Nb2MgS4 (Pnnm) was studied in HSE06 hybrid DFT, where its high-frequency dielectric constant ε_∞ equals 11.6, its index of refraction (n) equals 3.40, its refractive index anisotropy (Δn) equals 1.272, its optical reflectivity at photon energies below E_g equals 0.298 and its electronic polarisability equals 23.6 Å³ per formula unit. Within HSE06 hybrid DFT, ZrTe3O8 (Ia-3) is found to have a high-frequency dielectric constant ε_∞ of 4.10, an index of refraction (n) of 2.02, a refractive index anisotropy (Δn) of 0.000, an optical reflectivity at photon energies below E_g of 0.115 and an electronic polarisability of 22.4 Å³ per formula unit.